Calculated properties

| Compound | Symmetry | System | Functional | Result |
|---|---|---|---|---|
| Ba3P2Se8 | P21/c | interstitial H, in the growth that favours it most | r²SCAN+rVV10 with HSE06 band edges | E_f(q = +1, EF = E_VBM) 0.39 eV; E_f(q = -1, EF = E_VBM) 3.23 eV |
| SnAg | Amm2 | - | DFT-LDA | calculated E_gap 0.00 eV |
| Zr5Hg | P4/mmm | on the lattice of Zr5Zn | WC | mean density of states in a window of roughly ±0.2 eV centred on EF 1.289 states/eV per atom |
| MgAg2BaF6 | P21/c | - | r²SCAN shifted to the HSE06 gap | long-wavelength limit of the optical refractive index n∞ 1.58; high-frequency dielectric constant 2.51; index of refraction at 589 nm 1.60; double refraction at long wavelengths 0.011; birefringence at 589 nm 0.013; Abbe number 59 |